DFT results

With r2SCAN meta-GGA, we obtain for Ag4ScCa3 [P4/mmm, #123] a calcium 3d density of states at the Fermi energy per eV per calcium atom of 0.85, a scandium 3d density of states at the Fermi energy per eV per scandium atom of 1.25 and a silver 4d density of states at the Fermi energy per eV per silver atom of 0.048.
With r2SCAN meta-GGA, we obtain for RhNiY [Imma, #74] a B0 of 148 GPa.